Formula	Space group	System	Functional	Remark	Pair interaction energy (negative = attractive) [eV]
triclinic Cs$_6$Pt$_3$CP$_5$	P1	closely spaced dopants	WC	doubtful: it includes the strain energy of another functional's geometry	-1.665
Rb6Zr3S2F16	P1	middle pair	CHGNet 0.3.0 (machine-learned potential)	-	-2.305
CdCu5As2S6Se2	Pm	far pair	HISS	doubtful: it includes the strain energy of another functional's geometry	-0.292